First-principles data

amorphous Sb21Si18S61 | r2SCAN+rVV10 (remark: a learned potential made the glass) | electronic dielectric constant εel: 5.31 | εs: 10.2
non-crystalline Hf0.4Zr0.35Al0.25O1.88 | r2SCAN+rVV10 (remark: a learned potential made the glass) | electronic dielectric constant εel: 4.15 | εs: 18.0
non-crystalline Hf0.6Zr0.28Al0.12O1.94 | r2SCAN+rVV10 (remark: a learned potential made the glass) | electronic dielectric constant εel: 4.41 | εs: 22.0
non-crystalline Te0.65Si0.35 | r2SCAN+rVV10 (remark: a learned potential made the glass) | electronic dielectric constant εel: 8.82 | εs: 12.1
non-crystalline InZnOx (In:Zn = 61:39) | r2SCAN+rVV10 (remark: a learned potential made the glass) | electronic dielectric constant εel: 4.52 | εs: 14.7
amorphous As26Se69S5 | r2SCAN+rVV10 (remark: a learned potential made the glass) | electronic dielectric constant εel: 7.70 | εs: 9.65
non-crystalline B0.51Ti0.25Al0.24O1.63 | r2SCAN+rVV10 (remark: a learned potential made the glass) | electronic dielectric constant εel: 3.06 | εs: 7.88
amorphous La50Zr40Hf10 oxide | r2SCAN+rVV10 (remark: a learned potential made the glass) | electronic dielectric constant εel: 4.41 | εs: 24.9
non-crystalline silicon magnesium boron oxynitride (Mg/(Si+Mg+B) = 0.18, B/(Si+Mg+B) = 0.08, N/(N+O) = 0.15) | r2SCAN+rVV10 (remark: a learned potential made the glass; the cells have voids) | electronic dielectric constant εel: 2.56 | εs: 5.82
amorphous Ta78Nb12Hf10 oxide | r2SCAN+rVV10 (remark: a learned potential made the glass) | electronic dielectric constant εel: 4.24 | εs: 19.5
amorphous Si67P28K5 oxide | r2SCAN+rVV10 (remark: a learned potential made the glass; the cells have voids) | electronic dielectric constant εel: 2.21 | εs: 4.55
non-crystalline S0.37Si0.3Ge0.19Te0.14 | r2SCAN+rVV10 (remark: a learned potential made the glass) | electronic dielectric constant εel: 7.46 | εs: 10.5
non-crystalline Ti0.62Ta0.23Sc0.1Zr0.05O2.06 | r2SCAN+rVV10 (remark: a learned potential made the glass) | electronic dielectric constant εel: 5.10 | εs: 26.7
non-crystalline Zn0.5In0.31W0.19O1.54 | r2SCAN+rVV10 (remark: a learned potential made the glass) | electronic dielectric constant εel: 4.13 | εs: 14.8
non-crystalline Si0.51Ge0.25Sr0.24O1.76 | r2SCAN+rVV10 (remark: a learned potential made the glass) | electronic dielectric constant εel: 2.55 | εs: 6.74